DFT results

Ge$_{4}$I$_{3}$Br$_{5}$ (space group No. 8); r2SCAN+rVV10; cell volume V 772.0 Å³; number of formula units Z 2; volume per atom 32.17 Å³
Ga$_{3}$AlN$_{4}$ (space group No. 121); DFT (r2SCAN); cell volume V 178.7 Å³; number of formula units Z 2
In$_{2}$GaPAs$_{2}$ (space group No. 156); DFT (PBEsol); cell volume V (6 atoms) 155.0 Å³
Ag9Al5Zn (space group R3); r2SCAN+rVV10; cell volume V (hexagonal axes, 45 atoms) 792.5 Å³
VCo$_{3}$ (space group No. 194); OFR2; cell volume V 250.6 Å³; number of formula units Z 6
ReGaSi (space group No. 129); DFT (r2SCAN); cell volume V 81.75 Å³; number of formula units Z 2
PdIn (space group No. 166); LAK; cell volume V (hexagonal axes, 6 atoms) 113.1 Å³
TaAu3Al2 (space group P4/mmm); DFT (LDA); cell volume V 95.55 Å³; number of formula units Z 1
CdSnO$_{2}$ (space group No. 6); r2SCAN+D3(BJ); cell volume V 202.9 Å³; number of atoms in the cell 12
YMnCuSi2 (space group I-4m2); DFT (r2SCAN); cell volume V 162.6 Å³; number of formula units Z 2; volume per atom 16.26 Å³
In2Al2S5O (space group C2); DFT (r2SCAN); cell volume V 358.8 Å³; number of atoms in the cell 20
TiPtSi$_{2}$ (space group No. 31); DFT (PBEsol); cell volume V (8 atoms) 113.8 Å³; volume per atom 14.23 Å³
Ga$_{5}$As$_{4}$Sb (space group No. 160); DFT (PBEsol); cell volume V (hexagonal axes) 714.6 Å³; number of formula units Z 3
CaCN$_{2}$ (space group No. 166); AM05; cell volume V (hexagonal axes) 174.9 Å³; number of formula units Z 3; volume per atom 14.57 Å³
CO$_{2}$ (space group No. 136); HSE06+D3 (remark: doubtful: two programs disagree under rVV10); cell volume V 90.90 Å³; number of formula units Z 2
TlBiO$_{2}$ (space group No. 6); rev-vdW-DF2; cell volume V (4 atoms) 80.16 Å³; volume per atom 20.04 Å³